## potassium aurate(III) (KAuO2) in C2/m, #12
r²SCAN results
remark: doubtful: two programs disagree under PBEsol
energy of formation: -0.92 eV/atom

## Ti4NiIr in P4/mmm, #123
r²SCAN results
energy of formation: -0.52 eV/atom

## Na2H4Te2O7 in P-1
r²SCAN results
energy of formation: -1.30 eV/atom

## FeGeTe3 in R3m, #160
r²SCAN+rVV10 results
energy of formation: -0.03 eV/atom

## Ba2NpO2N2 in I4/mmm, #139
r²SCAN results
energy of formation: -2.25 eV/atom

## CoSi2Al6 in P-62m, #189
HSE results
remark: doubtful: it includes the strain energy of another functional's geometry
energy of formation: -0.11 eV/atom

## Sc2TaNbN4 in R3m, 1 + 1 superlattice
vdW-DF3-opt1 results
remark: doubtful: it includes the strain energy of another functional's geometry
energy of formation: -1.87 eV/atom

## Ti4SiPN2 in P-6m2, #187
r²SCAN results
energy of formation: -1.42 eV/atom